Computed values

Compound  Symmetry  Case  Theory  Remark  Result
Mg4ZnTi15N20  P4/m  (001) surface  r2SCAN meta-GGA  -  γ_surf 1.34 J m-2
ZrRuFeSi  F-43m  -  DFT (PBEsol)  -  ν_VRH 0.303; longitudinal sound velocity v_l (polycrystalline) 6.598 km/s; transverse sound velocity v_t of the polycrystalline aggregate 3.506 km/s; elastic Debye temperature θ_D 488.1 K
KRu₂(P₂O₇)₂  P-1  -  r2SCAN meta-GGA  -  D_calc 3.74 g/cm^3
Ta₂V₃Ge  P6₃/mmc  -  r2SCAN meta-GGA  -  magnetic moment 0.00 μ_B/atom
MgCdTe2  Cm  -  r²SCAN+rVV10  without LO-TO splitting  highest phonon wavenumber at q = 0 (without LO–TO splitting) 264 cm^-1
Mg₄P₆As₁₂S  I-43m  -  r2SCAN meta-GGA  -  lowest Γ-point phonon frequency excluding acoustic modes (imaginary reported as negative) -49.07 cm^-1
RbCeSnSe₃  P2₁/m  -  r²SCAN+rVV10  -  n-type DOS effective mass 0.56 m₀; conduction-band effective DOS at 300 K 1.1e+19 cm^-3; separation between the lowest conduction band and the next one of the same spin 0.50 eV; spin splitting between the conduction band edges 0.03 eV; m_h* (DOS) 18 m₀; hole effective density of states (Nv) at 300 K 1.9e+21 cm^-3
LaIn₃S₆  P2₁/m  -  HSE06 hybrid DFT  -  magnetic moment 0.00 μ_B/atom